- PdNpBr6 (C2/m): r2SCAN+rVV10 energy above hull 22 meV/atom, cohesive energy 3.41 eV/atom, density 5.47 g/cm³, formation energy with spin-orbit coupling -1.126 eV/atom